Calculated properties

Fe5Pt3Pd2 [P4/mmm], (110) surface, 7.6 Å film by HSE06 hybrid DFT (remark: doubtful: it includes the strain energy of another functional's geometry) -> surface energy per unit area 1.82 J m⁻²
lithium nitrate (LiNO3) [R-3c] by MS2 -> volume 9.5 Å^3/atom
Ni2Li6O7 [P-1] by r²SCAN+U shifted to the HSE06 gap -> calculated absorption onset relative to the band gap 0.06 eV, threshold energy for direct absorption of 10 per micrometer 2.19 eV, absorption coefficient at 589 nm from direct transitions 1.6 per μm, maximum theoretical PV efficiency for a 0.5-micrometer-thick absorber (direct absorption only) 19.9 %
LaSrSbTe [R3m] by r²SCAN+rVV10 and r²SCAN (remark: signs depend on the cell's orientation) -> piezoelectric matrix element d15 (strain-charge form) -2.3 pC/N, piezoelectric matrix element d22 (strain-charge form) 0.8 pC/N, piezoelectric matrix element d31 (strain-charge form) -0.3 pC/N, piezoelectric matrix element d33 (strain-charge form) 0.8 pC/N
AgFe2Hf3 [P4/mmm] by r2SCAN meta-GGA -> bulk modulus B 132 GPa
tricobalt tetraoxide (Co3O4) [Fd-3m] by Meep, on r²SCAN with the gap of HSE06 -> 365 nm extinction ratio as a wire-grid polarizer 7.7 dB, wire-grid polarizer transmittance at 365 nm 84 %
Li5VSi2O8 [C2] by r²SCAN+U (remark: the magnetic order is undecided) -> magnetic moment per atom 0.12 μ_B/atom
Nb4SrSe8 [C2/m] by r²SCAN+rVV10 -> electronic DOS at the Fermi energy 0.069 per eV per atom
Zr3Sr2O8 [C2/m] by mBJ (remark: doubtful) -> orientationally averaged effective hole mass (harmonic average) 2.748 m0
Sr2MnTiO6 [P4/mmm] by r²SCAN + spin-orbit coupling -> magnetocrystalline energy 0.019 meV per magnetic atom
Al12RhY4 [Im-3m] by r2SCAN meta-GGA -> C11 179 GPa, C12 45.8 GPa, C44 72.5 GPa
SnGaFe [Fddd], u: 6.6, j: 0.4, double counting: fixed, bands: r2scan, kelvin: 600 by r²SCAN+DMFT at 600 K with U = 6.6 eV, J = 0.4 eV and a fixed double counting, paramagnetic -> charge gap of the paramagnetic DMFT solution 0.0 eV, DMFT long-time local moment along one axis in the paramagnetic state, maximum over sites 0.69 μB, maximum instantaneous local moment along a single axis (DMFT) 1.72 μB